Formula & Space group & Functional & Result \\
\hline
Au3In & I4/mmm & PET-MAD-S 1.6 (machine-learned potential) & unit cell volume 148.9 Å³; number of atoms in the cell 8 \\
Zr2GeSiO8 & I-4 & PET-OMat-S (machine-learned potential) & unit cell volume 250.1 Å³; number of atoms in the cell 24 \\
PbSrPBr & R3m & rev-vdW-DF2 & unit cell volume (hexagonal axes, Z = 3) 370.4 Å³ \\
La6PbSn & P4/mmm & SevenNet-l3i5 (machine-learned potential) & unit cell volume 259.6 Å³; number of formula units Z 1; volume per atom 32.45 Å³ \\
La2Ba2CuO6 & I4/mmm & DFT-PBE & unit cell volume (22 atoms) 385.0 Å³ \\
TiZn5 & Cmmm & DFT-PBEsol & unit cell volume (Z = 2) 170.3 Å³ \\
CuHg2InTe4 & Cm & MACE-MPA-0 (machine-learned potential) & unit cell volume (16 atoms) 545.2 Å³ \\
Bi3GaSe6 & Cmc21 & r²SCAN+rVV10 & unit cell volume 1109 Å³; number of atoms in the cell 40 \\
Mg2NiPd & Fm-3m & DFT-PBEsol & unit cell volume (16 atoms) 234.1 Å³; volume per atom 14.63 Å³ \\
ScMgPt2 & P4/mmm & DFT (r2SCAN) & unit cell volume 66.48 Å³; number of formula units Z 1; volume per atom 16.62 Å³ \\
NaBeP & P4/nmm & DFT-PBEsol & unit cell volume (6 atoms) 93.20 Å³ \\
CaAg2Ga3 & P6/mmm & hybrid DFT (HSE06) & unit cell volume (6 atoms) 117.8 Å³ \\
Mo2CuNiAl8 & P4/mmm & DFT (LDA) & unit cell volume (Z = 1) 199.6 Å³; volume per atom 16.63 Å³ \\
Sc3Rh2In3 & P-62m & DFT (r2SCAN) & unit cell volume 157.9 Å³; number of formula units Z 1 \\
BaSe2 & I4/mmm & optB88-vdW & unit cell volume 200.1 Å³; number of formula units Z 2; volume per atom 33.35 Å³ \\
wurtzite AlN & - & DFT-PBEsol & unit cell volume (Z = 2) 41.82 Å³ \\